{"compound": "LaN₂OTa", "space_group": "No. 26", "observed": "LaN2OTa (perovskite): optical gap 2.0 eV (powder, from absorption onset wavelength, diffuse reflectance)", "method": "HSE12s", "calculated widest gap near the Fermi level [eV]": 2.060, "calculated gap between filled and empty levels [eV]": 2.060}
{"compound": "Cl₄K₂Yb", "space_group": "No. 139", "method": "r2SCAN meta-GGA", "volume [Å³ per atom]": 32.0}
{"compound": "Mo₂O₁₁TaV", "space_group": "No. 160", "system": "2D form, N = 2 layers", "method": "rev-vdW-DF2", "cleavage energy [J/m²]": 0.44}
{"compound": "Co4Pd4Ni", "space_group": "I4/mmm", "method": "DFT (PBEsol)", "density [g/cm³]": 10.65, "mean distance to the nearest neighbour [Å]": 2.496, "lattice constant a [Å]": 7.889, "lattice constant c [Å]": 3.608, "mean distance from the Co site to its 12 nearest neighbours [Å]": 2.575}
{"compound": "La2FeRhTe6", "space_group": "P-3m1", "method": "r2SCAN+rVV10", "remark": "the magnetic order is undecided", "largest atomic moment [μB]": 3.36, "magnetisation [T]": 0.00, "size of the spin polarisation at Fermi level [%]": 0.00, "lead of parallel spins over the best other order [meV per magnetic atom]": -3}
{"compound": "Na4FeO4", "space_group": "P-1", "method": "r2SCAN+U and HSE06", "static dielectric constant": 7.9}
{"compound": "La₂O₄", "space_group": "No. 12", "method": "r2SCAN meta-GGA", "electron Frohlich coupling": 2.62, "electron polaron binding [meV]": 163, "electron polaron mass [m_e]": 1.6, "hole Frohlich coupling": 4.37, "hole polaron binding [meV]": 280, "mean longitudinal polar phonon [meV]": 60}
{"compound": "MoO₁₂P₃Ti", "space_group": "No. 9", "method": "Meep, on r2SCAN with the gap of HSE06", "efficiency of a flat lens's zone at 633 nm [%]": 32.6}
{"compound": "Pm-3m HoTl(100) on F-43m BeS(110)", "method": "r2SCAN+rVV10", "shortest distance across [Å]": 2.57, "interface dipole [eV]": -0.592}
{"compound": "Ca₈CuIn₂", "space_group": "No. 12", "method": "r2SCAN meta-GGA", "colour CIELAB (L*)": 79, "colour CIELAB (a*)": 1, "colour CIELAB (b*)": 1, "colour CIELAB (C*)": 1}
{"compound": "C₁₇H₁₇FO₂", "space_group": "No. 2", "method": "r2SCAN+rVV10", "electrons per atom (filled shells, C 2p)": 2.8, "band centre from the valence band top (filled shells, C 2p) [eV]": -4.67, "electrons per atom (filled shells, H 1s)": 0.7, "band centre from the valence band top (filled shells, H 1s) [eV]": -5.02, "electrons per atom (filled shells, O 2p)": 4.6, "band centre from the valence band top (filled shells, O 2p) [eV]": -3.59}
{"compound": "Ge₃La₆Se₁₄", "space_group": "No. 143", "method": "r2SCAN+rVV10", "electrons per atom (filled shells, Se 4p)": 4.5, "band centre from the valence band top (filled shells, Se 4p) [eV]": -2.50}
{"compound": "Ag₆AsS₆Sb", "space_group": "No. 146", "method": "HSE06 with spin–orbit coupling", "undoped conductivity over relaxation time (900 K) [×10¹⁸ per Ω m s]": 9.6e-05}
{"compound": "Gd₃N₂S", "space_group": "No. 164", "method": "r2SCAN meta-GGA", "magnetic moment [μB per atom]": 1.19}
{"compound": "Ag₂MgSnTe₄", "space_group": "No. 82", "method": "r2SCAN+rVV10", "mean Bader basin volume (Ag) [Å³]": 25.5, "mean Bader basin volume (Mg) [Å³]": 7.7, "mean Bader basin volume (Sn) [Å³]": 26.3, "mean Bader basin volume (Te) [Å³]": 44.8}
{"compound": "BNiRu₂Zr", "space_group": "No. 123", "method": "r2SCAN with spin–orbit coupling", "orbital moments (spins along a, Zr) [μB]": -0.002}
{"compound": "Pnma CaZrO3(100) on P42/mnm IrO2(100)", "method": "r2SCAN+rVV10", "remark": "this method missed its lab check", "static permittivity of the film's bulk crystal along the normal": 28.4, "electronic permittivity of the film's bulk crystal along the normal": 4.32}
{"compound": "Ba₃Hf₂O₉Zr", "space_group": "No. 164", "method": "r2SCAN meta-GGA", "volume [Å³ per atom]": 14.7}
{"compound": "LaMn4Am3O12", "space_group": "Pm", "method": "r2SCAN+U", "plasma frequency [eV]": 0.35, "rms Fermi velocity [×10⁵ m/s]": 1.10, "resistivity times mean free path [×10⁻¹⁶ Ω m²]": 499, "lowest plasma frequency [eV]": 0.23, "highest plasma frequency [eV]": 0.51, "resistivity times mean free path along best axis [×10⁻¹⁶ Ω m²]": 280}
{"compound": "GeSe₃V", "space_group": "No. 11", "method": "r2SCAN+rVV10", "magnetic moment [μB per atom]": 0.00}
{"compound": "Bi₄TeY₅", "space_group": "No. 87", "method": "r2SCAN+rVV10", "absorption of a small sphere in water (400 to 700 nm) [μm²/μm³]": 11, "absorption of a small sphere in water (700 to 1350 nm) [μm²/μm³]": 3.9}
{"compound": "La₂Sn₃Zn₂", "space_group": "No. 63", "method": "r2SCAN meta-GGA", "electrons per atom (filled shells, Sn 5s)": 1.5, "band centre from the Fermi level (filled shells, Sn 5s) [eV]": -7.60, "electrons per atom (filled shells, Sn 5p)": 3.1, "band centre from the Fermi level (filled shells, Sn 5p) [eV]": -2.60}
{"compound": "Ir2OsO6", "space_group": "Pbcn", "method": "r2SCAN meta-GGA", "shear modulus [GPa]": 98, "Young's modulus [GPa]": 260}
{"compound": "monoclinic copper(II) fluoride", "method": "r2SCAN meta-GGA", "elastic constant (C44) [GPa]": 77.1, "elastic constant (C55) [GPa]": 32.2, "elastic constant (C66) [GPa]": 32.3, "elastic constant (C15) [GPa]": -14.2, "elastic constant (C25) [GPa]": -4.0, "elastic constant (C35) [GPa]": -27.0}
{"compound": "KO₆PtTe", "space_group": "No. 149", "method": "r2SCAN meta-GGA", "electrons per atom (filled shells, Te 5p)": 1.3, "band centre from the Fermi level (filled shells, Te 5p) [eV]": -5.74, "electrons per atom (filled shells, O 2p)": 4.9, "band centre from the Fermi level (filled shells, O 2p) [eV]": -3.15}
{"compound": "YCu2Ge2", "space_group": "I4/mmm", "method": "r2SCAN meta-GGA", "field gradient Vzz (Y) [×10²¹ V/m²]": 1.36, "field gradient's asymmetry (Y)": 0.00, "field gradient Vzz (Cu) [×10²¹ V/m²]": -0.88, "field gradient's asymmetry (Cu)": 0.00, "quadrupole coupling size (Cu) [MHz]": 4.69, "highest NQR line (Cu) [MHz]": 2.34}
{"compound": "Cu₉Mg₂Sr", "space_group": "No. 194", "method": "r2SCAN meta-GGA", "density [g/cm³]": 6.63, "energy above competing phases [meV/atom]": 3, "cohesive energy [eV/atom]": 3.44, "states at Fermi level [per eV per atom]": 0.36}
{"compound": "Cs₂H₆Si", "space_group": "No. 225", "method": "DFT (PBEsol)", "formation energy [eV per atom]": -0.26}
{"compound": "Ga₂NbTi", "space_group": "No. 123", "method": "r2SCAN+D3(BJ)", "formation energy [eV per atom]": -0.47}
{"compound": "BSe₂Ta₂", "system": "sulfur dopant on a selenium site in a sheet, on 1 of 14 sublattice sites", "method": "r2SCAN meta-GGA", "lattice constant a [Å]": 3.378, "height between the outermost atoms [Å]": 5.909, "mean distance from the doped site to its 3 nearest neighbours [Å]": 2.475, "change in area per atom [%]": -0.280}
{"compound": "monoclinic hafnium oxide", "system": "carbon–carbon defect pair (C_O–C_O)", "method": "PBE0", "remark": "C_O–C_O(+4) has rearranged away from the named sites; a level of C_O–C_O may be missing", "binding energy (positive if they attract) (C_O(+1) + C_O(+3) → C_O–C_O(+4)) [eV]": 4.27}
{"compound": "AuBi₈Ni₃", "space_group": "No. 148", "method": "r2SCAN meta-GGA", "states at the Fermi level per eV per atom of its element (Ni 3d)": 0.41, "states at the Fermi level per eV per atom of its element (Au 5d)": 0.087, "states at the Fermi level per eV per atom of its element (Bi 6s)": 0.035, "states at the Fermi level per eV per atom of its element (Bi 6p)": 0.40}